[DFT (r2SCAN)] Fe2RuGa [P4/mmm]: field gradient Vzz (Fe) = -5.21 ×10²¹ V/m², field gradient's asymmetry (Fe) = 0.27, field gradient Vzz (Ru) = -8.64 ×10²¹ V/m², field gradient's asymmetry (Ru) = 0.00, quadrupole coupling size (Ru) = 96.1 MHz, highest NQR line (Ru) = 28.8 MHz
[DFT (r2SCAN)] MgMn2S4 [I4_1/amd]: energy above hull = 47 meV/atom, cohesive energy = 3.94 eV/atom, density = 3.18 g/cm³